Computed values

Within r²SCAN with HSE06 band edges, the La$_{\mathrm{Hg}}$ defect in Cd2 Hg1 O3 (R$\bar{3}$m, rhombohedral) (remark: further charges may be stable) is found to have a (+/0) charge transition level above the VBM of 1.30 eV and a (+/0) charge transition level below the CBM of 0.02 eV. Interstitial As in As2Se3 (C2/m) was studied in HSE06, where its (3+/2+) charge transition level above the VBM equals 1.00 eV, its (3+/2+) charge transition level below the CBM equals 0.01 eV, its (2+/+) charge transition level above the VBM equals 1.01 eV and its (2+/+) charge transition level below the CBM equals 0.00 eV. Cs1 Np1 O5 Rb2 (Immm, orthorhombic) was studied in r²SCAN shifted to the HSE06 gap with spin–orbit coupling, where its n$_{a}$(589 nm) equals 1.92, its refractive index along the b axis at 589 nm equals 1.89 and its refractive index n$_{c}$ at 589 nm equals 1.91. La1 Ni2 Si1 (Cmcm, orthorhombic) was studied in r2SCAN, where its spectral bandwidth of optical hyperbolicity equals 0.00 eV, its C* (CIE L*C*h) equals 6, its color coordinate L* equals 78, its a* value equals -3, its CIE b* equals 5 and its minimum ħω_p over polarizations equals 3.18 eV. a film of NdPt$_{2}$ (111) on WC (10$\bar{1}$0) was studied in r²SCAN+rVV10, where its W$_{sep}$ equals 3.57 J m⁻², its minimum interfacial distance equals 2.04 Å and its work function of NdPt$_{2}$ minus that of WC equals -1.86 eV. Cu1 O2 Zr4 (Cmcm, orthorhombic) was studied in r2SCAN, where its electronic DOS at the Fermi energy equals 0.45 per eV per atom. Within r²SCAN+rVV10, amorphous silicon-hydrogen (81 at.% Si and 19 at.% H, 2.291 g/cm3) (remark: a learned potential made the glass; this method failed its lab check; its conductivities tend to be low) is found to have a k$_{AF}$ (T = 300 K) of 0.636 W m-1 K-1 and a thermal diffusivity coefficient at 300 K of 0.356 mm²/s. Within r2SCAN, Eu3ThAl8 (R3m) is found to have a site-resolved magnetic moment (Th) of 0.10 μ_B.